HSE run on cubic YCo4Ga [#216] finished: volume of the unit cell (Z = 4) = 362.6 Å³, volume per atom = 15.11 Å³
revTPSS run on D-type dierbium trisulfide finished: unit cell volume = 690.0 Å³, number of formula units Z = 6
AM05 run on trigonal HfGe2SiO8 [#156] finished: conventional cell volume = 266.9 Å³, number of formula units Z = 1
PET-OMat-S (machine-learned potential) run on PdPtP [P-62m] finished: unit cell volume = 134.7 Å³, number of atoms in the cell = 9, volume per atom = 14.97 Å³
PET-OMAD-S (machine-learned potential) run on Y2Pt10Al3Ga [Amm2] finished: conventional cell volume = 497.3 Å³, number of formula units Z = 2
r²SCAN run on monoclinic barium ruthenium trioxide [#11] finished: unit cell volume = 293.8 Å³, number of formula units Z = 4, volume per atom = 14.69 Å³
r²SCAN run on cubic cesium trichlorogermanate [#221] finished: unit cell volume (Z = 1) = 147.2 Å³, volume per atom = 29.45 Å³
r²SCAN run on tetragonal TiReGe [#129] finished: unit-cell volume = 95.22 Å³, number of formula units Z = 2, volume per atom = 15.87 Å³
GGA-PBEsol run on Ir2NiRhAl8 [C222] finished: conventional cell volume (Z = 2) = 370.7 Å³
r²SCAN+rVV10 run on triclinic C26H10N4O4 [#2] finished: cell volume (44 atoms) = 466.4 Å³, volume per atom = 10.60 Å³
SCAN run on hexagonal LuAlSn [#187] finished: volume of the conventional unit cell = 65.51 Å³, number of formula units Z = 1
PET-MAD-S 1.6 (machine-learned potential) run on chalcopyrite cadmium germanium diarsenide finished: unit cell volume = 404.3 Å³, number of atoms in the cell = 16